tetragonal MoGe (P4/nmm, tetragonal) by DFT-PBEsol → volume of the unit cell (4 atoms) 59.61 Å³, volume per atom 14.90 Å³
wurtzite-stannite Cu2CdGeS4 (Pmn2_1, orthorhombic) by PET-MAD-S 1.6 (machine-learned potential) → volume of the unit cell (16 atoms) 316.8 Å³